Simulation summary

## hexagonal NbSi2, gap: HSE06, wavelength: 365, period: 100, width: 30, height: 200
Meep, on r2SCAN results
wire-grid polarizer transmittance at 365 nm: 50 %